According to DFT (r2SCAN), CoRuZnGa in I-4m2, no. 119 has an optical absorption per unit volume of a small spherical particle in water between 400 and 700 nm of 19 μm²/μm³ and an optical absorption per unit volume of a small spherical particle in water between 700 and 1350 nm of 5.1 μm²/μm³.

According to PBE+D3, ferroelectric Sn2P2S6 has a heat of formation of -0.41 eV atom⁻¹.

At the DFT (r2SCAN) level, LaNiPt in P-6m2 shows a lanthanum electric field gradient (Vzz) of -7.84 ×10²¹ V/m², an EFG asymmetry parameter η at the La site of 0.00, a La quadrupolar coupling constant CQ (absolute value) of 39.0 MHz, a highest La NQR frequency of 8.36 MHz, a nickel electric field gradient (Vzz) of -2.62 ×10²¹ V/m² and an EFG asymmetry parameter η at the Ni site of 0.00.

According to DFT (r2SCAN), YPtAu2 in I4/mmm, no. 139 has a heat of formation of -0.82 eV atom⁻¹.

At the DFT (r2SCAN) level, SrGeV2O8 in C2/c, no. 15 (at 300 K) shows a lattice component of thermal conductivity (κl) of 2.9 W m⁻¹ K⁻¹, an isotopically pure lattice thermal conductivity of 2.9 W m⁻¹ K⁻¹, a lattice thermal conductivity including grain-boundary scattering (100 nm grains) of 2.2 W m⁻¹ K⁻¹, a lattice thermal diffusivity of 1.3 mm²/s, a volumetric heat capacity at constant volume of 2.18 MJ/(m³ K) and a heat-capacity-weighted anharmonic phonon linewidth as a percentage of frequency of 2.5.

According to r²SCAN with HSE06 band edges, an As vacancy in chalcopyrite MgGeAs2 has a ZPL position for electron capture by a center of charge 0 of 0.95 eV, a relaxation energy E_rel (electron capture, initial charge 0) of 0.17 eV, a ⟨ħω⟩ (e⁻ capture, initial q = 0) of 23 meV, a lower bound on the HR factor for electron capture at charge 0 of 7.6, a classical energy barrier to non-radiative electron capture by the defect in charge state 0 of 0.87 eV and a free-to-bound emission peak (radiative electron capture, initial q = 0) of 0.78 eV.

According to r²SCAN+U, LiMnAs2O7 in P1, no. 1 has a lithium electric field gradient (Vzz) of -0.083 ×10²¹ V/m², an EFG asymmetry parameter η at the Li site of 0.45, a Li quadrupolar coupling constant CQ (absolute value) of 0.080 MHz, a highest Li NQR frequency of 0.041 MHz, a manganese electric field gradient (Vzz) of -5.47 ×10²¹ V/m² and an EFG asymmetry parameter η at the Mn site of 0.06.

At the DFT (r2SCAN) level, BaZr3O4F6 in Fm-3m, no. 225 (at 300 K) shows a wavenumber below which vibrational modes carry 50% of the heat current of 67 1/cm and a wavenumber below which vibrational modes carry 90% of the heat current of 212 1/cm.

At the DFT (r2SCAN) level, SrCaNI in P-3m1, no. 164 (-0.5% biaxial strain in the (0001) plane) shows a unit-cell parameter a of 3.886 Å, a c of 15.07 Å, a volumetric mass density of 4.526 g/cm³, a mean NN distance of 2.754 Å, a minimum distance from Sr to its nearest neighbors of 2.614 Å and a longest Sr–X distance (X = first-shell neighbor) of 2.614 Å.

According to DFT (r2SCAN), TiVInC in P-6m2 has a nearest-neighbour bond length d(V–C) of 2.05 Å, a nearest-neighbour bond length d(Ti–C) of 2.10 Å, a nearest-neighbour bond length d(V–In) of 2.92 Å and a nearest-neighbour bond length d(Ti–In) of 3.01 Å.

At the HISS level, La2GaTe in R-3m, no. 166 shows a density of electronic states g(E) within roughly 0.2 eV on either side of the Fermi level of 0.434 states/eV per atom and a mean magnitude of the group velocity on the Fermi surface of 5.186 10⁵ m/s.

According to DFT (r2SCAN), Cd3ZnS4 in P-43m, no. 215 (at 300 K) has a 100 × F_cubic/F_harmonic at classical thermal displacements of 22, a percentage of the inverse lifetime of heat-carrying phonons due to four-phonon collisions of 28 and a percentage of κ_lat carried by phonon coherences of 1.

According to DFT (r2SCAN), La2Ni4PdSb3 in P-4m2, no. 115 has a mean imaginary dielectric constant ε₂ due to interband transitions at wavelengths of 800 to 2500 nm of 27.

At the r²SCAN+rVV10 level, PtAsSe4 in C2/m, no. 12 shows a real relative permittivity (n² − k²) at 633 nm of 12 and an imaginary part of the dielectric function at 633 nm of 14.

According to DFT (r2SCAN), CaAlSiH in P3m1 (remark: signs depend on the cell's orientation) has a piezoelectric constant d15 of -6.6 pC/N, a piezoelectric constant d22 of 4.4 pC/N, a piezoelectric constant d31 of 1.9 pC/N and a piezoelectric constant d33 of -16.3 pC/N.

At the DFT (r2SCAN) level, La2Ni4InSn3 in P-4m2, no. 115 shows a real relative permittivity (n² − k²) at 633 nm of -1.6 and an imaginary part of the dielectric function at 633 nm of 13.